DFT results

orthorhombic Sr₃GaAlSi₂ [Imm2] / r2SCAN / product of resistivity and electron mean free path along the least favourable axis: 333 ×10⁻¹⁶ Ω m²
triclinic Al₂(C₈H₂₂N₂)(PO₄)₂F₂ [P1̄], element: O / the Bethe-Salpeter equation for an X-ray absorption spectrum (on r²SCAN's bands) (remark: at one of O's 4 sites) / Bethe–Salpeter O 1s photoabsorption cross section at the lowest-energy peak: 2.41 Mb
orthorhombic Ca₂SnS₄ [Cmmm], absolute temperature 600 K / r²SCAN+rVV10 / heat-carrier mean free path (median): 11 nm / κ-weighted median phonon speed: 2.7 km s⁻¹ / median lifetime of heat-carrying phonons: 4.5 ps
Zr2Ni2Pd2InAl [P-4m2] / r2SCAN / Fermi-level DOS projected onto Zr 4d orbitals (per eV per Zr atom): 0.95 / Fermi-level DOS projected onto Ni 3d orbitals (per eV per Ni atom): 0.82 / Fermi-level DOS projected onto Pd 4d orbitals (per eV per Pd atom): 0.33 / Fermi-level DOS projected onto In 5s orbitals (per eV per In atom): 0.023 / Fermi-level DOS projected onto In 5p orbitals (per eV per In atom): 0.40 / Fermi-level DOS projected onto Al 3p orbitals (per eV per Al atom): 0.46
boron suboxide (0001) (R3̄m) with an aluminum (111) (Fm3̄m) overlayer, lattice match 2 / r²SCAN+rVV10 / smallest cross-interface atomic separation: 2.43 angstrom / interfacial dipole: -0.551 eV
orthorhombic RbAgThS₃ [Cmcm] / HSE06 / calculated minimum direct energy gap: 3.41 eV / calculated band gap with SOC: 3.36 eV / calculated smallest direct gap including spin–orbit coupling (SOC): 3.41 eV
orthorhombic ordered ZnBr₀.₅Cl₁.₅ [Pmm2] / r²SCAN+rVV10 / bulk modulus: 21 GPa
C16H15N3O2 [Cc] / HSE06 / calculated band gap Eg: 3.5 eV
monoclinic Rb₃Ac₂NpS₆ [C2/m] / r²SCAN+rVV10 / electron effective mass for density of states calculations: 1.2 m_e / effective density of states at the conduction band edge at 300 K: 3.1e+19 cm^-3 / energy offset of the next same-spin conduction band: 0.01 eV / hole eff. mass: 34 m_e / m*_DOS,h: 13 m_e / effective density of states for holes at T = 300 K: 1.2e+21 cm^-3
tetragonal Cd₂ZnSeTe₂ [I4̄m2] / HSE06 / mean atomic volume: 31 A^3/atom
rhombohedral MgHf₂C [R3̄m] / r2SCAN / mean atomic volume: 18 A^3/atom
orthorhombic sodium orthostannate [Cmcm] / r2SCAN / E_hull: 50 meV atom⁻¹ / energy of cohesion: 3.79 eV atom⁻¹ / mass per unit volume: 3.41 g cm⁻³ / spin-orbit-corrected formation energy per atom: -1.684 eV atom⁻¹
orthorhombic Y₂RuPdAl₄ [Amm2] / r2SCAN / N(EF): 0.59 per eV per atom
monoclinic gallium oxide, Al–vacancy defect pair (Al(Ga)–Va(Ga)) / HSE06 (remark: Al_Ga–v_Ga(+1) can rearrange into a lower defect; Al_Ga–v_Ga can rearrange into a lower defect) / (+/0) charge transition level above the VBM: 0.90 eV / (+/0) charge transition level below the CBM: 3.28 eV
tetragonal CaRhSn [P4/nmm] / r2SCAN / unscreened Drude ħω_p: 3.58 eV / lowest unscreened intraband plasma energy over electric-field directions: 3.29 eV / ħω of the lowest plasmon: 12.23 eV / negative of the ratio of the real to the imaginary part of the permittivity at 633 nm: 0.04 / solar-weighted absorptance of an optically thick sample: 49 % / T_vis of a 10 nm film: 32 %
tetragonal YIn₃N₄ [I4̄2m] / HSE06+D3 / net magnetization: 0.0 μB per atom